DFT results

Compound	Symmetry	Theory	Gain of a non-collinear order over the lowest collinear one [meV per magnetic atom]	Gain of a non-collinear order with the crystal held [meV per magnetic atom]	Gain of a non-coplanar order over the lowest flat or collinear one [meV per magnetic atom]	Gain of the lowest order found, collinear or not, over the try's own [meV per magnetic atom]	Net moment per magnetic atom with spins free to turn [μB]	Magnetisation with spins free to turn [T]
MnCr2O4	Fd-3m	r2SCAN	0.0	0.8	0.0	1.9	0.07	0.03